DFT results

Within r2SCAN linear response, mean field, orthorhombic Sr2Co2O5 (space group Pmmm, orthorhombic) is found to have a mean-field Néel temperature by linear response of 1178 K.